Simulation summary

## Y2SbSe (No. 59)
r²SCAN+rVV10 results
total magnetic moment: 0.00 μB/formula unit

## Ba2PbOsO6 (P-1)
r2SCAN results
total magnetic moment: 2.0 μB/formula unit

## Mg3Mn2FeGe3 (Pmmn)
r2SCAN results
total magnetic moment: 2.74 μB/formula unit

## CaMgHg (Pnma)
r2SCAN results
total magnetic moment: 0.00 μB/formula unit

## ZrV2C2 (No. 18)
PBE results
total magnetic moment: 0.00 μB/formula unit

## Ag4CrF7 (No. 216)
r2SCAN results
remark: another spin order may be lower
total magnetic moment: 3.0 μB/formula unit

## LiNb2O4N (Cmcm)
r2SCAN results
total magnetic moment: 0.00 μB/formula unit

## LiRh2Au2In7 (No. 2)
r2SCAN results
total magnetic moment: 0.00 μB/formula unit

## TbLu3C2F2 (No. 160)
r2SCAN results
remark: 4f moments left out
total magnetic moment: 0.00 μB/formula unit

## CrCd3 (No. 221)
LAK results
remark: not the ground state
total magnetic moment: 4.02 μB/formula unit

## HfTa2MoO6 (No. 146)
PBEsol results
remark: doubtful: two programs disagree under PBEsol; another spin order may be lower
total magnetic moment: 1.31 μB/formula unit

## IrCoCuAl (No. 216)
HSE06 results
remark: another spin order may be lower
total magnetic moment: 1.73 μB/formula unit

## CsAlTe2 (No. 15)
r2SCAN results
total magnetic moment: 0.00 μB/formula unit

## CoPtCu2 (No. 47)
PBEsol results
remark: another spin order may be lower
total magnetic moment: 2.04 μB/formula unit

## vanadium(IV) sulfide (No. 194)
r²SCAN+D3(BJ) results
remark: other calculations of this phase find no net moment
total magnetic moment: 0.92 μB/formula unit

## FeRhCu (No. 129)
LDA results
total magnetic moment: 2.18 μB/formula unit